When $\mathrm{v_{Br}}$ in thorium nitride bromide (P4/nmm) is calculated with DFT-HSE06 (remark: further charges may be stable), the transition level above valence band (+1/0) is 2.93 eV, the transition level below conduction band (+1/0) is 0.70 eV, the transition level above valence band (0/-1) is 3.59 eV and the transition level below conduction band (0/-1) is 0.04 eV. We ran r²SCAN with HSE06 band edges on Si vacancy in Ca2TiSnSi2O10 (P-1) (remark: further charges may be stable) and found that its transition level above valence band (0/-1) is 2.08 eV, its transition level below conduction band (0/-1) is 2.97 eV, its transition level above valence band (-1/-3) is 2.61 eV, its transition level below conduction band (-1/-3) is 2.44 eV, its transition level above valence band (-3/-4) is 2.85 eV and its transition level below conduction band (-3/-4) is 2.20 eV. We ran r²SCAN with HSE06 band edges on Dy on Sr's site in SrCuScS3 (Cmcm) (remark: 4f levels left out) and found that its transition level above valence band (+1/0) is 1.85 eV and its transition level below conduction band (+1/0) is 0.03 eV. We ran DFT-HSE06 on $\mathrm{Dy_{Zr}}$ in ordered Hf$_{0.75}$Zr$_{0.25}$O$_{2}$ (P-1) (remark: 4f levels left out) and found that its transition level above valence band (+1/-1) is 0.79 eV and its transition level below conduction band (+1/-1) is 4.72 eV. When the $\mathrm{v_{O}}$–$\mathrm{Al_{La}}$ center in hexagonal lanthana (P-3m1) is calculated with DFT-r2SCAN, the transition level above valence band (+2/+1) is 3.06 eV, the transition level above valence band (+1/0) is 3.71 eV, the transition level above valence band (0/-1) is 3.98 eV and the transition level above valence band (-1/-2) is 4.23 eV. When the $\mathrm{Nb_{Hf}}$–$\mathrm{Ca_{Hf}}$ center in monoclinic hafnia is calculated with PBE0 (remark: the host may rearrange around Ca_Hf–Nb_Hf(+1)), the transition level above valence band (+1/-1) is 1.34 eV. When the $\mathrm{Mg_{Si}}$–$\mathrm{C_{O}}$ center in α-quartz silicon dioxide is calculated with DFT-HSE06 (remark: C_O–Mg_Si(-3) may not be converged), the transition level above valence band (-2/-3) is 6.45 eV and the transition level below conduction band (-2/-3) is 1.34 eV. When Ag on Zn's site next to Na on Zn's site in zinc-blende ZnS (F-43m) is calculated with DFT-HSE06 (remark: the host may rearrange around Ag_Zn–Na_Zn(+1)), the transition level above valence band (+1/0) is 0.05 eV and the transition level below conduction band (+1/0) is 3.32 eV.